Calculated properties

compound  symmetry  method  result
Nb2GaC MAX phase  -  rVV10  cell volume 118.5 Å³; number of formula units Z 2
Y2In  P6_3/mmc, hexagonal  DFT (PBEsol)  cell volume 163.4 Å³; number of formula units Z 2
Pb3CdTe4  Imma, orthorhombic  DFT-LDA  cell volume (32 atoms) 983.6 Å³; volume per atom 30.74 Å³
LiCo2FeS4  I-4  r2SCAN meta-GGA  cell volume (16 atoms) 297.0 Å³; volume per atom 18.56 Å³
Pt2SeSO8  Amm2, orthorhombic  r2SCAN+D3(BJ)  cell volume (Z = 2) 280.1 Å³; volume per atom 11.67 Å³
defect chalcopyrite CdGa2Te4  I-4  r2SCAN+rVV10  cell volume 447.4 Å³; number of atoms in the cell 14; volume per atom 31.96 Å³
Cs2SCl6  Fm-3m, cubic  r2SCAN meta-GGA  cell volume 1087 Å³; number of formula units Z 4; volume per atom 30.18 Å³
ScTaC  F-43m  r2SCAN meta-GGA  cell volume (Z = 16) 732.0 Å³; volume per atom 15.25 Å³
LaYAl2O6  P4/mmm  r2SCAN meta-GGA  cell volume 104.2 Å³; number of formula units Z 1
PdAu2Sn4  R-3m  r2SCAN meta-GGA  cell volume (hexagonal axes, 21 atoms) 483.0 Å³; volume per atom 23.00 Å³
Tm3O3(BO3)  R-3, rhombohedral  DFT (PBE)  cell volume (hexagonal axes, 60 atoms) 739.8 Å³; volume per atom 12.33 Å³
NbSi4C5  P3m1, trigonal  DFT (PBE)  cell volume (Z = 1) 112.9 Å³; volume per atom 11.29 Å³
Li2SnPb3Cl10  P1, triclinic  DFT (PBEsol)  cell volume 450.9 Å³; number of atoms in the cell 16; volume per atom 28.18 Å³
InGaSeTe  P-6m2  BEEF-vdW  cell volume 267.3 Å³; number of formula units Z 2
Mg2ZnTe3  Cc, monoclinic  HSE06 hybrid DFT  cell volume 771.1 Å³; number of formula units Z 4
Ti5Mo  Amm2, orthorhombic  PET-OMat-S (machine-learned potential)  cell volume (12 atoms) 202.7 Å³
MnAl  Pm-3m, cubic  HSE06 hybrid DFT  cell volume 29.83 Å³; number of formula units Z 1; volume per atom 14.91 Å³
Sb3AlP4  Pmm2, orthorhombic  MACE-MPA-0 (machine-learned potential)  cell volume (8 atoms) 182.7 Å³; volume per atom 22.84 Å³
C40 TaSi2  -  DFT (PBEsol)  cell volume 129.3 Å³; number of atoms in the cell 9
CaMg5Sb4  I-4m2  r2SCAN+rVV10  cell volume (Z = 2) 571.6 Å³
LiTl2ScBr6  P2_1/c, monoclinic  r2SCAN+rVV10  cell volume (Z = 2) 576.0 Å³
Sr2Zr7O16  R-3  r2SCAN+rVV10  cell volume (hexagonal axes, Z = 3) 950.2 Å³
NaLi2AlF6  R3, rhombohedral  r2SCAN+rVV10  cell volume (hexagonal axes) 294.3 Å³; number of formula units Z 3
TiMoN2  P-3m1  MACE-MPA-0 (machine-learned potential)  cell volume 39.65 Å³; number of formula units Z 1; volume per atom 9.914 Å³
fcc Ar  Fm-3m, cubic  r2SCAN+D3(BJ)-ATM+SOC  cell volume (4 atoms) 149.4 Å³; volume per atom 37.35 Å³
Cd4Bi  P-3m1, trigonal  BEEF-vdW  cell volume 133.4 Å³; number of formula units Z 1
ScAuIn  P-62m, hexagonal  r2SCAN meta-GGA  cell volume 183.6 Å³; number of atoms in the cell 9
CuPtF6  P-1, triclinic  r2SCAN meta-GGA  cell volume 193.9 Å³; number of formula units Z 2
ZrS3  P2_1/m, monoclinic  rev-vdW-DF2  cell volume 165.7 Å³; number of formula units Z 2
Sr2TeCl2  P-3m1, trigonal  DFT (PBEsol)  cell volume 155.2 Å³; number of atoms in the cell 5
Ni2BiTe  P-6m2, hexagonal  r2SCAN+rVV10  cell volume (Z = 1) 73.76 Å³
Ba2RuTaO6  P4/mmm, tetragonal  DFT (PBEsol)  cell volume (Z = 1) 132.3 Å³; volume per atom 13.23 Å³